DFT results

| Crystal | Symmetry | Case | Theory | Remark | Result |
|---|---|---|---|---|---|
| Y2(CN2)3 (yttrium carbodiimide) | C2/m | - | DFT (r2SCAN) | - | modulus of elasticity in shear 46 GPa; modulus of elasticity in tension 122 GPa |
| NiO4Te | P2/m | - | r2SCAN+U+rVV10 | - | number of electrons in occupied 3d states per Ni atom 8.2; mean energy of the filled nickel 3d states measured from the valence band edge -2.69 eV; number of electrons in occupied 5s states per Te atom 0.8; mean energy of the filled tellurium 5s states measured from the valence band edge -10.37 eV; number of electrons in occupied 5p states per Te atom 1.3; mean energy of the filled tellurium 5p states measured from the valence band edge -6.27 eV |
| Al2Fe3Si4 | Cmcm | - | phonons alone in r2SCAN, at 300 K | - | mean free path of conduction electrons at 300 K with the r2SCAN meta-GGA 13.3 nm |
| Na2BeSiO4 | P21/c | Li on Be's site | r2SCAN with HSE06 band edges | further charges may be stable | unpaired-spin count for q = 0 1; unpaired-spin count for q = -1 0.00 |
| Mn3NbO16P4 | P1 | - | r2SCAN+U | - | hull distance 69 meV atom⁻¹; crystal density 3.58 g/cm³ |
| Ba6Se5Te | C2/m | - | r2SCAN+rVV10 | - | hull distance 11 meV atom⁻¹; cohesive energy of the solid 4.78 eV/atom; crystal density 5.00 g/cm³; ΔEf with SOC -2.336 eV/atom |
| HgIn2Y | P4/mmm | - | DFT (r2SCAN) | - | Y 4d partial density of states at the Fermi level per eV per Y atom 0.60; Hg 5d partial density of states at the Fermi level per eV per Hg atom 0.024; In 5s partial density of states at the Fermi level per eV per In atom 0.031; In 5p partial density of states at the Fermi level per eV per In atom 0.23 |
| P2Ru3SiZr3 | P-62m | - | DFT (r2SCAN) | - | interband ε2 at 3 eV 21; interband ε2 at 5 eV 9.9 |
| As4Se8Si | F-43m | Si_As center | r2SCAN+rVV10 with HSE06 band edges | - | E(+/0) - E_VBM 0.55 eV; E_CBM - E(+/0) 0.48 eV; E(0/-) - E_VBM 0.78 eV; E_CBM - E(0/-) 0.25 eV |
| Na5GdMo4O16 | I41/a | - | r2SCAN+U | - | ΔHf -2.32 eV/atom |
| alpha-MnMoO4-type chromium vanadate | - | - | r2SCAN+U | - | maximum phonon wavenumber 1026 1/cm; frequency of the uppermost LO branch as q → 0 1022 1/cm; phonon band center 425 1/cm; equivalent Debye temperature for the first phonon frequency moment 816 K; maximum phonon gap 59 1/cm; energy of zero-point lattice vibrations 79.1 meV atom⁻¹ |
| FeRuSb6 | C2/m | - | r2SCAN+rVV10 | - | density of states at the Fermi level 0.18 per eV per atom |
| CaHf4S8 | R-3m | - | DFT (r2SCAN) | - | number of electrons in occupied 5d states per Hf atom 2.8; number of electrons in occupied 3p states per S atom 4.7; occupied S 3p band centre relative to EF -4.34 eV |
| BaNi2SnSb | P4/nmm | - | DFT (r2SCAN) | - | mean Bader charge on barium atoms 1.22 e; mean Bader charge on nickel atoms -0.36 e; mean Bader charge on tin atoms -0.05 e; mean Bader charge on antimony atoms -0.46 e |
| awaruite (FeNi3) | - | (221) facet | DFT (r2SCAN) | - | surface energy per unit area 2.52 J/m^2 |
| GaMn5 | Cmmm | - | DFT-PBEsol | - | magnetization M 0.57 μ_B/atom |